Calculated properties

- Ni3P2 (space group C2/m): DFT-r2SCAN unit-cell volume (Z = 2) 116.9 Å³, volume per atom 11.69 Å³
- tetragonal AgAl2Zr (space group P4/mmm): DFT-r2SCAN unit-cell volume (4 atoms) 70.60 Å³
- trigonal Ga2MgRh2Sr (space group P-3m1): DFT-r2SCAN unit-cell volume (Z = 1) 118.1 Å³
- monoclinic Bi2STe2 (space group C2/m): optB86b-vdW unit-cell volume 315.6 Å³, number of formula units Z 2
- monoclinic CaCdP (space group C2/m): DFT-PBEsol unit-cell volume (12 atoms) 280.6 Å³
- tetragonal Nb2Ru3 (space group I4/mmm): DFT-HSE06 unit-cell volume 154.2 Å³, number of atoms in the cell 10
- Rb3Dy2TmO6 (space group C2/m): DFT-r2SCAN unit-cell volume (Z = 2) 403.4 Å³
- rhombohedral GaSi2 (space group R-3m): DFT-r2SCAN unit-cell volume (hexagonal axes, 27 atoms) 562.1 Å³
- orthorhombic AuI (space group Cmcm): HSE06+D3(BJ) unit-cell volume (8 atoms) 250.3 Å³
- Ni2Ge (space group P63/mmc): PET-OMat-S (machine-learned potential) unit-cell volume 71.08 Å³, number of atoms in the cell 6, volume per atom 11.85 Å³
- orthorhombic Hg2STe2Zn (space group Imm2): SevenNet-0 (machine-learned potential) unit-cell volume (Z = 2) 370.2 Å³, volume per atom 30.85 Å³
- orthorhombic AsBrGa2 (space group Pmn21): rev-vdW-DF2 unit-cell volume (Z = 2) 234.2 Å³
- tetragonal Ba16CuMo8O48Y7 (space group I4mm): r2SCAN+U unit-cell volume (Z = 2) 2366 Å³
- rhombohedral Al3Ga2InP5Sb (space group R3): DFT-PBEsol unit-cell volume (hexagonal axes, Z = 3) 805.2 Å³, volume per atom 22.37 Å³
- orthorhombic NbRhSi (space group Pnma): DFT-r2SCAN unit-cell volume (12 atoms) 175.6 Å³
- cubic Ac8BaGa8O48Sr7Ti8 (space group F-43m): PBE0 unit-cell volume 3859 Å³, number of atoms in the cell 320
- monoclinic As3Ga2In2P (space group C2): DFT-HSE06 unit-cell volume 397.6 Å³, number of atoms in the cell 16
- AuPF6 (space group C2/c): DFT-PBEsol (remark: doubtful) unit-cell volume (32 atoms) 510.3 Å³, volume per atom 15.95 Å³
- trigonal AgLaOS (space group P3m1): DFT-PBE unit-cell volume 89.72 Å³, number of atoms in the cell 4, volume per atom 22.43 Å³
- rhombohedral AlLiO6Ti2 (space group R3): DFT-r2SCAN unit-cell volume (hexagonal axes) 288.0 Å³, number of atoms in the cell 30, volume per atom 9.600 Å³
- MAX-phase AlCCr2: rev-vdW-DF2 unit-cell volume 88.00 Å³, number of atoms in the cell 8
- trigonal AgBa14F46Tl6 (space group P-3): DFT-r2SCAN unit-cell volume 1133 Å³, number of formula units Z 1, volume per atom 16.91 Å³
- triclinic La2Pd2Y3 (space group P-1): DFT-PBEsol unit-cell volume (Z = 1) 188.8 Å³
- triclinic Ga2O9P2Rb2 (space group P-1): DFT-r2SCAN unit-cell volume (Z = 1) 235.2 Å³, volume per atom 15.68 Å³
- cubic CuGaMgRh (space group F-43m): DFT-PBEsol unit-cell volume 220.2 Å³, number of atoms in the cell 16, volume per atom 13.76 Å³
- cubic Os2Pr (space group Fd-3m): DFT-r2SCAN unit-cell volume 456.2 Å³, number of formula units Z 8
- triclinic Bi4Co3MnO12 (space group P1): DFT-r2SCAN unit-cell volume 234.6 Å³, number of atoms in the cell 20
- monoclinic CdCu2S2Se2Si (space group C2): PBEsol+D3 unit-cell volume (16 atoms) 316.5 Å³, volume per atom 19.78 Å³
- Pb3HfNb2O9 (space group Cmmm): SevenNet-0 (machine-learned potential) unit-cell volume (Z = 2) 421.5 Å³
- Th2NiC2 (space group I4/mmm): DFT-r2SCAN unit-cell volume 174.7 Å³, number of formula units Z 2
- orthorhombic MgP2Si (space group Pna21): PET-MAD-S 1.6 (machine-learned potential) unit-cell volume 337.3 Å³, number of atoms in the cell 16, volume per atom 21.08 Å³
- tetragonal MnPt2Ti (space group P4/mmm): DFT-r2SCAN unit-cell volume 60.32 Å³, number of atoms in the cell 4